DFT results

When ZrNb2 (P4/nmm) is calculated with r2SCAN+D4, the total spin moment is 0.00 μB per formula unit.
We ran PBEsol on Cd5MnPt6 (Immm) (remark: another spin order may be lower) and found that its total spin moment per formula unit is 4.39 μB.